Simulation summary

r²SCAN run on AuCu2Sc4Zn in R-3m, rhombohedral finished: Sc 3d PDOS at E_F (states/eV/Sc atom) = 0.89, Cu 3d PDOS at E_F (states/eV/Cu atom) = 0.12, Au 5d PDOS at E_F (states/eV/Au atom) = 0.082, Zn 3d PDOS at E_F (states/eV/Zn atom) = 0.017
HSE06 + SOC run on Bi2O4Pd in P4/ncc, tetragonal finished: undoped conductivity σ divided by scattering time τ at 900 K = 0.0025 ×10¹⁸ per Ω m s
r²SCAN run on BLaMn2Si2 in P4/mmm, tetragonal finished: μ_Mn = 2.70 μ_B, μ_Si = -0.11 μ_B, μ_B = -0.29 μ_B
r2SCAN + SOC run on CrGaO6Sb in P42nm, tetragonal finished: chromium orbital moment m_orb for S ∥ c = -0.027 μ_B